Calculated properties

r²SCAN run on tetragonal PrMnO4 (I41/amd) finished: energy of formation = -2.58 eV per atom
MS-PBEl run on VFeSb (P63/mmc), +3% uniaxial strain along [1-100] (remark: doubtful) finished: spin polarisation near the Fermi level = 16.85 %, largest spin moment on one atom = 1.140 μB
r²SCAN run on La–diamond(110) interface finished: interface energy = 2.90 J/m²
Boltzmann equation in the hybrid HSE06 run on monoclinic Y2VO5 (C2/c) finished: share of the lattice thermal conductivity that is tunnelling between modes at 300 K by the Boltzmann equation in HSE06 = 23.00 %, mean width of the phonons, as a share of their frequency, at 300 K by the Boltzmann equation in HSE06 = 3.04 %
r2SCAN+SOC run on monoclinic Rb2Y2ZrSe6 (C2/m) finished: valence spin splitting = 0.00 meV, valence spin splitting coefficient α = 0.00 eV Å, conduction spin splitting = 0.00 meV, conduction spin splitting coefficient α = 0.00 eV Å
r2SCAN+rVV10 run on MnTe2 (P-3m1) finished: lattice constant a = 3.918 Å, lattice constant c = 5.927 Å
r2SCAN with HSE06 band edges run on orthorhombic ordered Sr0.75Ca0.25O (Cmmm), N substituting for O, site 4h at 0.26 0 0.5 finished: transition level above valence band (+1/0) = 1.04 eV, transition level below conduction band (+1/0) = 3.77 eV, transition level above valence band (0/-1) = 2.47 eV, transition level below conduction band (0/-1) = 2.34 eV
r2SCAN+rVV10 run on orthorhombic OsAs2(010)/trigonal SiO2(10-10) stack finished: shortest distance across = 2.16 Å, interface dipole = -2.32 eV